Computed values

r2SCAN+rVV10 run on Ba2AlBi2 [Ibam] finished: formation energy = -0.80 eV per atom
r2SCAN meta-GGA run on TiCo4Sn [F-43m] finished: site moments (Ti) = -0.74 μB, site moments (Co) = 1.81 μB, site moments (Sn) = 0.05 μB